Computed values

Crystal & Symmetry & Case & Functional & Remark & Result & lab value \\
\hline
NbIr2Fe & Cmcm & - & PBEsol+DMFT & - & γel 13.680 mJ/(mol K²) & - \\
melt-quenched amorphous LaHfZrOxNy (La:Hf:Zr = 39:33:28, O:N = 57:43) & - & - & r2SCAN+rVV10 & a learned potential made the glass & S_vib at room temperature 2.74 k_B per atom; zero-point energy per atom 60.2 meV atom⁻¹ & - \\
NiCu2Al4 & I4/mmm & - & r²SCAN & - & formation energy relative to the convex hull 93 meV atom⁻¹; cohesive energy of the solid 4.13 eV/atom; Fermi-level density of states 0.22 per eV per atom; γ_band 3.64 mJ/(mol K²); D_calc 5.05 g cm⁻³ & - \\
alpha-rubidium azide (RbN3) & I4/mcm & - & r²SCAN & - & entropy of lattice vibrations at 50 K 18.8 J/(mol K); entropy of lattice vibrations at 100 K 48.8 J/(mol K); entropy of lattice vibrations at 200 K 90.4 J/(mol K); entropy of lattice vibrations at 298 K 118.4 J/(mol K); entropy of lattice vibrations at 600 K 173.2 J/(mol K); entropy of lattice vibrations at 1000 K 218.4 J/(mol K) & standard entropy = 120 J/(mol K) (tetragonal, 298 K) \\
TaMnTe2 & P21/c & two-dimensional crystal, 1L & PBEsol+DMFT & doubtful: the k-mesh, or the interpolation on it, may be too coarse & γel 25.924 mJ/(mol K²) & - \\
Na2S4O6·2H2O & C2 & - & r²SCAN & - & entropy of lattice vibrations at 50 K 41 J/(mol K); entropy of lattice vibrations at 100 K 119 J/(mol K); entropy of lattice vibrations at 200 K 256 J/(mol K); entropy of lattice vibrations at 298 K 362 J/(mol K); entropy of lattice vibrations at 600 K 592 J/(mol K); entropy of lattice vibrations at 1000 K 787 J/(mol K) & - \\
NaTi2(PO4)3 & R-3c & - & r²SCAN & - & entropy of lattice vibrations at 50 K 18 J/(mol K); entropy of lattice vibrations at 100 K 72 J/(mol K); entropy of lattice vibrations at 200 K 191 J/(mol K); entropy of lattice vibrations at 298 K 295 J/(mol K); entropy of lattice vibrations at 600 K 536 J/(mol K); entropy of lattice vibrations at 1000 K 743 J/(mol K) & - \\
BaMgGa & P-62m & - & r²SCAN & - & formation energy relative to the convex hull 74 meV atom⁻¹; cohesive energy of the solid 2.49 eV/atom; Fermi-level density of states 0.42 per eV per atom; γ_band 2.97 mJ/(mol K²); D_calc 4.21 g cm⁻³ & - \\
Li2AuIn & F-43m & - & r²SCAN & - & formation energy relative to the convex hull 0.0 meV atom⁻¹; cohesive energy of the solid 2.77 eV/atom; Fermi-level density of states 0.29 per eV per atom; γ_band 2.76 mJ/(mol K²); D_calc 7.96 g cm⁻³; heat of formation with spin-orbit effects included -0.534 eV/atom & - \\
Ti5Pt3 & P4/mmm & - & PBEsol+DMFT & - & γel 21.440 mJ/(mol K²) & - \\
CoPt3Ti3Al & C222 & keeping the CoAg3Ti3Al lattice & PBEsol+DMFT & - & γel 15.544 mJ/(mol K²) & - \\
Y3Cu3Ga8 & Immm & - & r²SCAN & - & formation energy relative to the convex hull 35 meV atom⁻¹; cohesive energy of the solid 3.87 eV/atom; Fermi-level density of states 0.29 per eV per atom; γ_band 9.5 mJ/(mol K²); D_calc 6.95 g cm⁻³ & - \\